Formula  Space group  System  Theory  Result
Ti2NbV  F-43m  -  DFT (r2SCAN)  interband ε_2 at 0.5 eV 58; interband ε_2 at 0.75 eV 40; interband ε_2 at 1 eV 39; interband ε_2 at 1.25 eV 34; interband ε_2 at 1.5 eV 22; interband ε_2 at 2 eV 17
hexagonal Al3BC3  P63cm, #185  C_Al, Wyckoff position 4b at (1/3, 2/3, 0.03), growth conditions that minimize the defect formation energy  r2SCAN with HSE06 band edges  formation energy in the +1 charge state with the Fermi level at the valence band maximum 3.35 eV; formation energy in the 0 charge state with the Fermi level at the valence band maximum 5.05 eV; formation energy in the -1 charge state with the Fermi level at the valence band maximum 7.92 eV